First-principles data

interfacial O interstitial, WSi2(110) on Si(111), 1.95×10¹⁴ per cm²; HSE06 hybrid DFT (remark: another sort of site lies lower; the contact is strongly strained; an idealized interface; the same calculation in r2SCAN failed its lab check); E_seg (from bulk Si): -0.72 eV; energy of segregation to the interface from within WSi2: -5.17 eV; site energy inside WSi2 with respect to that inside Si: 4.45 eV
arsenic replacing silicon at the interface between type-A CoSi2(111) and Si(111), 0.65×10¹⁴ per cm²; r2SCAN meta-GGA (remark: the contact is strongly strained; an idealized interface; this method failed its lab check); E_seg (from bulk Si): -0.33 eV; energy of segregation to the interface from within CoSi2: -0.55 eV
zirconium atom replacing molybdenum at the interface between Mo(110) and the 4H-SiC(0001) substrate, 0.61×10¹⁴ per cm²; r2SCAN meta-GGA (remark: the contact is strongly strained; an idealized interface; this method failed its lab check on Si and Ge); E_seg (from bulk Mo): -1.13 eV
antimony substituting for phosphorus at the Au(001)/InP(001) interface, 0.72×10¹⁴ per cm²; r2SCAN meta-GGA (remark: an idealized interface; this method failed its lab check on Si and Ge); energy of segregation to the interface from within InP: -0.22 eV; change in electron barrier height upon doping: -0.02 eV